DFT results

| Crystal | Space group | System | Theory | Remark | Net moment [μB/atom] |
|---|---|---|---|---|---|
| RbEuIrH6 | F-43m | - | r2SCAN | - | 0.78 |
| Mn3V2Si3O12 | Ia-3d | - | r²SCAN+U | the magnetic order is undecided | 0.95 |
| Yb2ZnSe4 | Fd-3m | - | r²SCAN+rVV10 | - | 0.00 |
| titanium vanadium oxide Ti4V2O9 | Cc, no. 9 | - | r²SCAN+U | - | 0.00 |
| Zr4Ir4FeCoNi2Al4 | I-42m, no. 121 | - | BEEF-vdW | - | 0.10 |
| CsRhTeO6 | P312, no. 149 | - | r2SCAN | - | 0.00 |
| ZnV2Si21O48 | C2, no. 5 | - | r²SCAN+rVV10 | - | 0.00 |
| Ni2Rh3Pt intermetallic | C2/m, no. 12 | - | r2SCAN | - | 0.71 |
| TaSb2 | C2/m | - | r2SCAN | - | 0.00 |
| calcium mercury tin oxide Ca16HgSn15O48 | R3, no. 146 | - | B3LYP | the magnetic order is undecided | 0.03 |
| MnAu6Zn12 intermetallic | R-3, no. 148 | - | r2SCAN | - | 0.21 |
| (C2H6)(CH4)(AsClF2)·2HF | P1, no. 1 | - | r²SCAN+rVV10 | - | 0.00 |
| NaGeTaO5 | C2/c, no. 15 | - | HSE06+D3 | - | 0.00 |
| Ag2BeSiTe4 | I-42m, no. 121 | - | HSE06+D3 | - | 0.00 |
| Sc12Co5Bi intermetallic | Immm, no. 71 | - | r2SCAN | - | 0.00 |
| barium indium oxide Ba2In2O5 | Ama2, no. 40 | - | r²SCAN+U | - | 0.00 |
| Sr2Pb2Cu2RuO8Cl | P4/mmm, no. 123 | - | r2SCAN | - | 0.00 |
| MnWO4 | C2/c | - | r²SCAN+U+rVV10 | - | 0.00 |
| lithium manganese indium bromide LiMnInBr4 | P21/m, no. 11 | - | r²SCAN+U+rVV10 | - | 0.00 |
| Sc7Pd39AlSn8Si | Imm2 | - | r2SCAN | - | 0.00 |
| Ni3Pt4Sn | I4/mmm | - | r2SCAN | - | 0.41 |
| cadmium vanadium fluoride CdVF6 | Fm-3m, no. 225 | spins alternating (111) planes | HSE06 | - | 0.00 |
| Hf3MoMn8 | P1 | - | r2SCAN | - | 0.04 |
| C14H10N2O6V | P-1 | - | r²SCAN+rVV10 | - | 0.03 |